Computed values

Task: estimate the r²SCAN+rVV10 with HSE06 band edges result for a cubic ZnSe(110)/hexagonal MoSe₂(0001) junction.
Answer: valence offset (film less substrate) -0.749 eV and conduction offset (film less substrate) 0.191 eV

Task: estimate the r2SCAN meta-GGA result for TaNi₁₂Ge₃ (P4/mmm, no. 123).
Answer: unscreened plasma energy of free electrons 2.14 eV, least unscreened plasma energy over polarisations 1.26 eV, lowest plasmon 18.34 eV, plasmonic quality −ε1/ε2 at 633 nm 0.43, sunlight absorbed by an opaque piece 37 % and daylight through a 10 nm film 20 %

Task: estimate the r²SCAN with spin–orbit coupling result for holes in Mg₂Sn₂As₃P (C2, no. 5).
Answer: Seebeck coefficient at 300 K (doping 1e+18 per cm³) 447 μV/K, Seebeck coefficient at 300 K (doping 1e+19 per cm³) 264 μV/K, Seebeck coefficient at 300 K (doping 1e+20 per cm³) 132 μV/K and Seebeck coefficient at 300 K (doping 1e+21 per cm³) 54 μV/K

Q: What does HSE06 with spin–orbit coupling give for Y₃AlC₃ (Pmma, no. 51)?
A: The undoped Seebeck coefficient with scattering by density of states (300 K) is 3 μV/K and the undoped Seebeck coefficient with scattering by density of states (900 K) is -6 μV/K.

Q: What does r2SCAN meta-GGA give for Mg₂PtIrO₈ (Cmmm, no. 65)?
A: The elastic constant (C44) is 58.7 GPa, the elastic constant (C55) is 110 GPa and the elastic constant (C66) is 21.9 GPa.

Task: estimate the PBEsol with the coupling to phonons result for LiIn4Se5 (I4/m).
Answer: Sommerfeld coefficient γ 11.42 mJ/(mol K²)

Q: What does r²SCAN shifted to the HSE06 gap give for Yb(SeO3)F (P21/c)?
A: The refractive index at 589 nm (nearly perpendicular to the ab plane) is 1.76, the refractive index at 589 nm (along b) is 1.82 and the refractive index at 589 nm (at 10° from a) is 1.89.

Q: What does HSE06 hybrid DFT give for interstitial C (Cᵢ) in a-Y₄₀O₆₀ (averaged over sites) (remark: this method failed its lab check; a learned potential made the glass)?
A: The transition level above valence band (0/-1) is 3.35 eV, the transition level below conduction band (0/-1) is 1.81 eV, the transition level above valence band (-1/-2) is 3.66 eV, the transition level below conduction band (-1/-2) is 1.50 eV, the transition level above valence band (-2/-3) is 4.35 eV and the transition level below conduction band (-2/-3) is 0.80 eV.

Q: What does r²SCAN+rVV10 give for NaSbBr₄ (C2, no. 5)?
A: The electron effective mass is 0.83 m_e.

Task: estimate the r2SCAN meta-GGA result for Ca₂N₂Br (C2/c, no. 15).
Answer: electrons per atom (filled shells, N 2p) 4.0, band centre from the Fermi level (filled shells, N 2p) -4.62 eV, electrons per atom (filled shells, Br 4p) 5.7 and band centre from the Fermi level (filled shells, Br 4p) -5.04 eV

Task: estimate the r²SCAN with HSE06 band edges result for the Tb self-interstitial (Tbᵢ) in fergusonite TbTaO₄ (remark: further charges may be stable).
Answer: emission width at 300 K (hole capture at charge +2) 0.51 eV

Q: What does r2SCAN meta-GGA give for NbCo₆Al₅ (Cmmm, no. 65) (remark: metallic, and in good metals electrons carry most of the heat)?
A: The bulk over shear modulus is 1.57, the longitudinal sound speed is 7.04 km/s, the transverse sound speed is 4.13 km/s, the mean sound speed is 4.58 km/s, the Debye temperature is 595 K and the minimum lattice thermal conductivity is 1.6 W/(m K).